Calculated properties

formula	symmetry	method	highest Cu on-site moment magnitude within atom-centered spheres [Bohr magnetons]
Rb<sub>2</sub>CuCdF<sub>6</sub>	P4/mmm, No. 123	HSE06	0.84